According to r2SCAN with spin–orbit coupling, mobile electrons in barium lanthanum silver selenide (Ba2LaAg5Se6) (C2/m) has a maximum S²σ/τ at room temperature of 5.3 ×10¹⁰ W/(m K² s), a maximum S²σ/τ at 600 K of 11 ×10¹⁰ W/(m K² s) and a maximum S²σ/τ at 900 K of 17 ×10¹⁰ W/(m K² s).
At the r2SCAN+rVV10 level, barium strontium aluminum arsenide (Ba2SrAl2As4) (C2/m) (at 300 K) shows a median velocity of phonons carrying heat along the worst-conducting direction of 1.5 km/s and a median relaxation time of heat-carrying phonons along the lowest-κ direction of 14 ps.
At the r2SCAN+rVV10 level, Pa-3 PdAs2(100) on I4/mmm Pt2Si(100) shows a work of separation of 2.17 J/m², a shortest film–substrate distance of 2.38 angstrom and a Φ(PdAs2) − Φ(Pt2Si) of -0.135 eV.
According to DD-RSH-CAM, a K_Ba center in BaBe2Si2O7 (Pmn21) (remark: further charges may be stable) has an acceptor ionization energy (0/-) of 2.41 eV and a (0/-) CTL below the CBM of 7.45 eV.
At the r²SCAN level, Na2Pd(SeO3)2 (C2/m) shows an electron effective mass along [010] of 1.2 m0, an effective mass of electrons along the ab-plane normal of 5.0 m0 and an effective mass of electrons along the crystallographic a axis of 12 m0.
At the r²SCAN level, ScTi4Fe5 (P4/mmm) shows an ε1 at 633 nm of 16 and an imaginary relative permittivity (2nk) at 633 nm of 35.
According to HSE06+BSE, Cs2Rb2AuBr2Cl (P2/m) has a binding energy Eb of the lowest-energy direct exciton of 1.982 eV.
According to r2SCAN+rVV10, cesium lithium plutonium chloride (CsLiPuCl6) (P-31c) has a 300 K effective density of valence-band states NV of 3e+20 cm⁻³, a spacing between the uppermost valence band and the next one of like spin of 0.00 eV and an absolute VBM↑–VBM↓ separation of 0.80 eV.
At the r²SCAN level, Bi on AlP(110) shows a γ_int of 0.926 J/m².
According to GGA-PBEsol, BaSr2In3Sn3H3 (R3) has a bulk modulus B0 of 39 GPa.
According to rev-vdW-DF2, PdAlSn intermetallic (F-43m) has a lowest q = 0 optical phonon frequency ν_opt (minus sign if imaginary) of 167.3 cm^-1.
At the r²SCAN level, a (0001)-oriented surface of platinum titanium nitride (Pt2Ti13N12) (R-3m) shows an E_surf of 1.14 J/m².